Calculated properties

Ca1 Ni1 Si2 (Cmmm, no. 65)
functional: TM
average volume per atom: 16.4 Å^3/atom

NbAlB4 (Immm)
functional: r²SCAN
elastic tensor component C11: 584 GPa
elastic tensor component C12: 118 GPa
elastic tensor component C13: 90.8 GPa
elastic tensor component C22: 608 GPa
elastic tensor component C23: 116 GPa
elastic tensor component C33: 376 GPa

VMo2N3 (Pmn21)
functional: r²SCAN
density ρ: 8.29 g/cc
energy relative to the most stable decomposition products: 32 meV atom⁻¹
cohesive energy (E_coh): 5.83 eV/atom
Fermi-level density of states: 0.26 per eV per atom

pyrochlore-type scandium pyrosilicate, [001], [110] shear strain component = +6.75%
functional: GGA-PBEsol
remark: doubtful
harmonic average of the effective mass of holes over crystal directions: 1.371 m_e